DFT results

Formula & Symmetry & Theory & Result \\
\hline
rhombohedral As(0001)/orthorhombic YGe₃(010) & - & r²SCAN+rVV10 & work of separation 1.53 J/m²; shortest distance across 2.86 Å; contact potential 1.92 eV \\
MnNi₁₄As (manganese nickel arsenide) & P4/mmm & r2SCAN & magnetic moment 0.8 μB/atom \\